DFT results

Formula, Symmetry, Case, Theory, Result
Er5Ir4Si10, No. 127, -, r²SCAN, E_f -0.96 eV/atom
Sr4Cr3O10, No. 139, -, r²SCAN, volume 11.8 A^3/atom
C10H6CrO5, P-1, -, r2SCAN+rVV10, E_hull 338 meV/atom; E_coh 5.39 eV/atom; crystallographic density Dx 1.84 g/cc
Lu3PtAl3Si2, P-62m, -, r²SCAN, electric field gradient Vzz at Lu 4.31 ×10²¹ V/m²; absolute value of the nuclear quadrupole coupling constant of lutetium 364 MHz; highest nuclear quadrupole resonance frequency of lutetium 77.7 MHz; electric field gradient Vzz at Al -1.58 ×10²¹ V/m²; EFG asymmetry parameter η at the Al site 0.39
Zn3V2N5, Cmc21, -, r²SCAN, shear elastic modulus 63 GPa; Young's modulus 167 GPa
RbNa2CoV2O8, No. 164, -, the Bethe-Salpeter equation (on r2SCAN's bands), Eb^BSE (lowest singlet exciton) 1.770 eV; first bright exciton energy above S1 1109 meV; energy spacing from the lowest singlet exciton (S1) to the first nondark one 1109 meV; ΔEST 640.6 meV
YInGaN3, -, "(100) thin film, slab thickness of about 11 Å, surface indexed in the ordered cell", r²SCAN, IP 5.87 eV
La2PdAuGe2, No. 187, -, r²SCAN, C11 162 GPa; C12 94.2 GPa; C13 49.8 GPa; C33 119 GPa; C44 34.3 GPa
Ti4WRu5, No. 123, -, r²SCAN, "intraband plasma frequency 4.05 eV; RMS Fermi velocity 4.69 ×10⁵ m/s; λ × ρ0 15.5 ×10⁻¹⁶ Ω m²; smallest principal plasma frequency 2.70 eV; ωp,max 4.58 eV; resistivity–mean free path product along the best axis 12.1 ×10⁻¹⁶ Ω m²"
LuZrSb, No. 139, "(110) face, outermost layer LuSb, subsurface Zr", r²SCAN, E_vac − EF 3.59 eV
AgScSnTe3, No. 11, -, r2SCAN+rVV10 shifted to the HSE06 gap, long-wavelength refractive index 3.88; high-frequency dielectric constant 15.1; index of refraction at 589 nm 5.46; long-wavelength Δn 0.385; birefringence Δn at 589 nm 0.955; direct absorption onset at α = 1 μm⁻¹ 1.55 eV
SrAu9In2, No. 166, -, r²SCAN, electric field gradient Vzz at Sr 4.93 ×10²¹ V/m²; EFG asymmetry parameter η at the Sr site 0.00; absolute value of the nuclear quadrupole coupling constant of strontium 36.4 MHz; highest nuclear quadrupole resonance frequency of strontium 6.06 MHz; electric field gradient Vzz at In -0.88 ×10²¹ V/m²; EFG asymmetry parameter η at the In site 0.00